Calculated properties

* Hf2 N4 Sc1 Sr1 in R-3m: DFT (PBEsol) net spin moment 0.00 μ_B/atom
* N3 Sc2 Ti2 in C2/m, (11-3) surface plane: r2SCAN meta-GGA γ_surf 1.46 J m⁻²
* LaCoRuP2 in I-4m2: r2SCAN meta-GGA principal component of the electric field gradient at the phosphorus site 0.88 ×10²¹ V/m², phosphorus electric field gradient (EFG) asymmetry parameter 0.29
* Ag1 F4 Mg1 in P21/c, (001) surface plane, 10.8 Å thick film: r²SCAN+SOC (remark: doubtful: it includes the strain energy of another functional's geometry) γ_surf 0.63 J m⁻²
* alpha-Al2O3 in R-3c, Ti-C pair (Ti_Al–C_Al): HSE06 hybrid DFT (remark: C_Al–Ti_Al(0) has rearranged away from the named sites) E(0/2+) - E_VBM 4.03 eV, E_CBM - E(0/2+) 4.08 eV
* Ga1 In1 Ni3 Zn1 in P-6m2: DFT (PBEsol) bulk modulus 133 GPa
* Co4 Ga1 Y1 in F-43m, uniaxially strained by -1% along [001]: PET-OMat-S (machine-learned potential) E_strained − E_unstrained 0.204 meV/atom, σ_uniaxial (tensile > 0) -0.490 GPa
* Li3 Mg2 O6 Sb1 in C2/m: r2SCAN meta-GGA distance between the nearest antimony and oxygen atoms 1.99 Å, distance between the nearest magnesium and oxygen atoms 2.08 Å, distance between the nearest lithium and oxygen atoms 2.14 Å
* Mg1 O1 in Fm-3m, B-Al pair (B_Mg–Al_Mg): HSE06 hybrid DFT (remark: Al_Mg–B_Mg can rearrange into a lower defect) net magnetic moment of the defect with charge +2 0 μ_B, net magnetic moment of the defect with charge +1 1 μ_B
* Ba5Bi2O10 in Cc: r2SCAN meta-GGA (remark: signs depend on the cell's orientation) ionic contribution to the electro-optic coefficient r42 1.50 pm/V, ionic contribution to the electro-optic coefficient r51 -1.36 pm/V, ionic contribution to the electro-optic coefficient r53 1.91 pm/V, ionic contribution to the electro-optic coefficient r31 1.89 pm/V, ionic contribution to the electro-optic coefficient r11 -0.65 pm/V, ionic contribution to the electro-optic coefficient r62 -1.81 pm/V
* Fe1 Rh1 Si2 Y1 in I-4m2: HSE06 hybrid DFT theoretical band gap E_g 0.00 eV
* Ni(001)–O-terminated PtCoO2(0001) (delafossite type) interface: r²SCAN+rVV10 film–substrate separation 1.75 Å
* TiMoP in P-62m: r2SCAN meta-GGA shear modulus μ 119 GPa, elastic modulus 302 GPa
* Pd1 Se3 Te3 Ti2 in R3: r²SCAN+rVV10 lowest zone-center optical phonon frequency (negative if imaginary) 42.96 1/cm
* Ge1 Ni5 in C2/m: r²SCAN with spin–orbit coupling total spin magnetisation (μ₀M_spin) 0.33 T
* C12H15N5O3 in P-1: r²SCAN+rVV10 formation energy per atom -0.25 eV atom⁻¹
* Al2 La1 Mg3 in Immm: r2SCAN meta-GGA number of electrons in occupied 5d states per La atom 2.6, La 5d-band center vs. E_F (occupied states) -1.91 eV, number of electrons in occupied 4f states per La atom 0.1, La 4f-band center vs. E_F (occupied states) -1.26 eV, number of electrons in occupied 3p states per Al atom 3.1, Al 3p-band center vs. E_F (occupied states) -1.97 eV
* Au1 Cd2 Ga1 O4 in Aem2: DFT (PBEsol) formation energy per atom -0.95 eV atom⁻¹
* Rh1 Ru1 Zr4 in P4/mmm: r2SCAN meta-GGA C11 255 GPa, C12 95.4 GPa, C13 96.7 GPa, C33 201 GPa, C44 62.0 GPa, C66 51.2 GPa
* La1 O6 Sb1 Ta1 in P312, cell parameters taken from LaRuSbO6: DFT (PBEsol) elastic tensor component C33 162.4 GPa, elastic tensor component C44 61.85 GPa, isotropic Poisson ratio (VRH) 0.370, longitudinal sound speed in the polycrystalline material 5.556 km s⁻¹, transverse acoustic velocity v_T in polycrystalline form 2.527 km s⁻¹, Debye temperature Θ_D from the average sound velocity 354.3 K
* C12H12N2Te2 in P-1: r²SCAN+rVV10 C44 4.5 GPa, C55 10.2 GPa, C66 6.7 GPa, C14 -0.2 GPa, C15 -1.4 GPa, C16 -3.2 GPa
* Y2ScGaO in P4/mmm: r2SCAN meta-GGA principal component of the electric field gradient at the gallium site -2.93 ×10²¹ V/m², gallium electric field gradient (EFG) asymmetry parameter 0.00, magnitude of the Ga quadrupole coupling constant 12.1 MHz, highest pure quadrupole resonance frequency of gallium 6.06 MHz, principal component of the electric field gradient at the oxygen site -0.80 ×10²¹ V/m², oxygen electric field gradient (EFG) asymmetry parameter 0.00
* Cl6 H1 U1 in P-1: HSE06 hybrid DFT theoretical band gap E_g 3.56 eV
* Pnma BaCl2(001) on R-3c Ga2O3(10-11): r²SCAN+rVV10 with HSE06 band edges VBO (BaCl2 relative to Ga2O3) 0.78 eV, CBO (BaCl2 relative to Ga2O3) 2.40 eV